Calculated properties

[DFT (r2SCAN)] BaRaZrSnO6 (F-43m): volume of the unit cell (Z = 4) = 587.7 Å³, volume per atom = 14.69 Å³
[DFT (r2SCAN)] PtCu2Au2 (I4/mmm): unit-cell volume (Z = 2) = 146.8 Å³
[SG4] 4H-Ge: volume of the unit cell = 180.7 Å³, number of atoms in the cell = 8, volume per atom = 22.59 Å³
[DFT (PBEsol)] VFeP (Pnma): cell volume = 134.7 Å³, number of atoms in the cell = 12, volume per atom = 11.22 Å³
[r2SCAN+rVV10] Tl4ICl3 (Cm): volume of the unit cell = 510.7 Å³, number of atoms in the cell = 16
[hybrid DFT (HSE06)] Pb3Sn2Se2Te3 (C2/m): cell volume V (20 atoms) = 629.0 Å³
[PBE+D3(BJ)] Cd4S3Se (Cm): volume of the conventional unit cell = 412.4 Å³, number of formula units Z = 2
[DFT (r2SCAN)] CaTaN2 (R-3m): cell volume V (hexagonal axes) = 144.1 Å³, number of atoms in the cell = 12
[SevenNet-l3i5 (machine-learned potential)] Pb2CdSnTe4 (P2/m): volume of the conventional unit cell = 264.0 Å³, number of atoms in the cell = 8
[PET-OMAD-S (machine-learned potential)] ordered VSi0.25Ge0.75 (R3): cell volume V (hexagonal axes, 24 atoms) = 328.3 Å³, volume per atom = 13.68 Å³
[DFT (r2SCAN)] La5Ru4As4O6 (I4/mmm): unit cell volume = 693.5 Å³, number of atoms in the cell = 38
[r2SCAN+rVV10] C14H14CdN2O5S2 (C2/c): conventional cell volume (Z = 4) = 1579 Å³, volume per atom = 10.39 Å³
[r2SCAN+rVV10] IrPS (P213): cell volume = 180.7 Å³, number of atoms in the cell = 12
[HSE03] HfTiMnCo (P4mm): unit cell volume = 56.72 Å³, number of formula units Z = 1, volume per atom = 14.18 Å³
[r2SCAN+rVV10] SrCuSF (P4/nmm): cell volume V = 132.0 Å³, number of atoms in the cell = 8, volume per atom = 16.50 Å³
[DFT (r2SCAN)] NaBiTi2O6 (P4mm): unit cell volume = 126.4 Å³, number of formula units Z = 1, volume per atom = 12.64 Å³
[HSEsol] GdZr6WO16 (I422): unit cell volume = 527.0 Å³, number of atoms in the cell = 48
[SevenNet-0 (machine-learned potential)] Ag2ZnPbO4 (I-4): volume of the conventional unit cell (Z = 2) = 262.4 Å³
[DFT (r2SCAN)] Mg3Ag4Al2 (C2/m): unit cell volume (18 atoms) = 321.8 Å³
[MACE-MPA-0 (machine-learned potential)] KCoF3 (P4/mmm): volume of the unit cell = 71.40 Å³, number of atoms in the cell = 5, volume per atom = 14.28 Å³
[DFT (r2SCAN)] ordered Na0.8Li0.2F (Imm2): volume of the conventional unit cell (20 atoms) = 228.2 Å³
[EAM (force field)] C14 ZrAl2 (P63/mmc): unit cell volume (12 atoms) = 222.9 Å³
[HSE06+D3] RbCdSb (Pnma): unit cell volume = 355.6 Å³, number of atoms in the cell = 12
[r2SCAN+SOC] BiNbO4 (C2): cell volume V (Z = 2) = 185.5 Å³